Calculated properties

When RbBa2AgHg2Se2S2F2 (Cm) is calculated with r2SCAN+rVV10, the cell volume V is 1200 Å³, the number of atoms in the cell is 48 and the volume per atom is 24.99 Å³. We ran HSE06 on monoclinic WO3 (P21/c) and found that its cell volume V is 444.2 Å³, its number of formula units Z is 8 and its volume per atom is 13.88 Å³. When Pb3Sn2S2Se3 (R3m) is calculated with LDA, the cell volume V (hexagonal axes, 30 atoms) is 763.2 Å³. We ran PET-OMAD-S (machine-learned potential) on CdSnP2 (P3m1) and found that its cell volume V (Z = 1) is 101.1 Å³. We ran SevenNet-l3i5 (machine-learned potential) on Cd2SiO4 (Pbam) and found that its cell volume V is 158.0 Å³ and its number of formula units Z is 2. When C3H18ClLaNO13P3 (Cc) is calculated with r2SCAN+rVV10, the cell volume V is 1517 Å³, the number of atoms in the cell is 160 and the volume per atom is 9.480 Å³. We ran r2SCAN on Ca2MgS3 (P2/m) and found that its cell volume V (12 atoms) is 277.6 Å³ and its volume per atom is 23.13 Å³. When B2 PdMn is calculated with PBEsol (remark: not the ground state), the cell volume V (2 atoms) is 28.96 Å³ and the volume per atom is 14.48 Å³. When gamma-sodium metaaluminate is calculated with SevenNet-0 (machine-learned potential), the cell volume V is 206.5 Å³ and the number of atoms in the cell is 16. When NbMoS4 (P-3m1) is calculated with r2SCAN+rVV10, the cell volume V (Z = 2) is 225.7 Å³ and the volume per atom is 18.81 Å³. When Ta3W2Mo (P3m1) is calculated with PET-OMat-S (machine-learned potential), the cell volume V (Z = 1) is 102.0 Å³. We ran BEEF-vdW on AsPTe3 (C2/m) and found that its cell volume V (20 atoms) is 576.4 Å³. When Au2Ge2Bi (I4/mmm) is calculated with r2SCAN, the cell volume V is 213.0 Å³ and the number of formula units Z is 2. We ran TPSS on Mo2Al (P63/mmc) and found that its cell volume V is 91.65 Å³, its number of atoms in the cell is 6 and its volume per atom is 15.27 Å³. We ran r2SCAN on Al4GaN5 (Immm) and found that its cell volume V (20 atoms) is 169.4 Å³. When Ag2Hg2US6 (C2/m) is calculated with r2SCAN+rVV10, the cell volume V (22 atoms) is 510.0 Å³ and the volume per atom is 23.18 Å³.